CaLa₂Ir₂ (space group P4/mbm, No. 127) by r²SCAN => DOS(E_F) 0.36 per eV per atom
LaY₃Ag₄ (space group P4/mmm, No. 123) by r²SCAN => DOS(E_F) 0.64 per eV per atom
MgZr₆In (space group Pm3̄, No. 200) by r²SCAN => DOS(E_F) 0.43 per eV per atom
LaFeGe₂ (space group P1̄, No. 2) by r²SCAN => DOS(E_F) 0.41 per eV per atom